DFT results

Crystal & Space group & System & Functional & Electron-phonon coupling λ \\
\hline
pyrite-type rhodium diselenide & Pa$\bar{3}$ & - & linear response in r2SCAN & 1.00 \\
orthorhombic TiNb$_{3}$ intermetallic & Immm & spin-orbit: if heavy & linear response in r2SCAN & 1.57 \\
Pt5Ge & C2/m & - & linear response in r2SCAN & 0.33 \\
trigonal TiNb$_{2}$C$_{3}$ (titanium niobium carbide) & P$\bar{3}$m1 & - & linear response in r2SCAN & 0.72 \\